DFT results

Compound	Space group	Case	Theory	Remark	Result
W11Ta5	Pm	wavelength: 633, thickness: 10	PBEsol, from the optical spectrum	-	Drude plasma frequency 6.75 eV
P4/mmm MnGa(001) on P4/nmm BiOF(001), fit 2	-	-	r²SCAN+rVV10	-	shortest nearest-neighbour distance across the interface 2.05 angstrom
Zn3TeSe2	Cc	-	r²SCAN+rVV10	-	largest phonon frequency in the Brillouin zone 242 cm⁻¹; highest LO phonon frequency at Γ 242 cm⁻¹; mean phonon frequency 146 cm⁻¹; Debye temperature from the mean phonon frequency 281 K; width of the largest phonon bandgap 0 cm⁻¹; zero-point energy 27.2 meV per atom
CuGePSe	R3m	-	r²SCAN	-	real permittivity ε′ at 633 nm 9.8; absorptive part ε_2 of the complex permittivity for 633 nm light 4.8
Si2N2O	Cmc21	vacancy of Si next to interstitial H	HSE	the host may rearrange around v_Si–H_i(+1); v_Si can rearrange into a lower defect	pairing energy (energy released on pairing) for V(Si)^{×} + H(i)^{•} ⇌ (V(Si)-H(i))^{•} 2.18 eV
TiIrBe2	Fm-3m	-	LDA	-	shear elastic modulus 75 GPa; E 201 GPa
YLa2Rb3S6	C2/m	-	r²SCAN+rVV10	-	hole mass along the a-axis 0.99 m_0; effective hole mass parallel to b 1.0 m_0; hole effective mass perpendicular to the ab plane 4.2 m_0
In2CuTi2Zr	I4/mmm	-	GGA-PBEsol	-	frequency of the lowest Γ-point optical mode (negative values denote imaginary frequencies) 65.47 cm⁻¹